Computed values

PBEsol+DMFT predicts that the Hf-Cr-Mn compound Hf2CrMn in #225 has a γ of 43.12 mJ/(mol K²).
DFT-r2SCAN gives the Hf-Fe-In compound Hf3Fe2In in #123 an E above hull of 70 meV per atom, a cohesive energy of 5.30 eV atom⁻¹, a total DOS at the Fermi energy of 0.57 per eV per atom, a bare electronic specific heat coefficient γ of 8.04 mJ/(mol K²), a mass per unit volume of 11.79 g/cm³ and a ΔH_f (incl. SOC) of -0.176 eV atom⁻¹.
DFT-r2SCAN predicts that MnPd4Al3 in R-3m has an E above hull of 19 meV per atom, a cohesive energy of 4.61 eV atom⁻¹, a total DOS at the Fermi energy of 0.32 per eV per atom, a bare electronic specific heat coefficient γ of 6.08 mJ/(mol K²) and a mass per unit volume of 8.10 g/cm³.
PBEsol+DMFT predicts that TiCo in Pm-3m has a γ of 9.536 mJ/(mol K²).